[GW (G0W0 from PBE)] Ge₂SnSiO₈ (#44): theoretical E_gap = 3.97 eV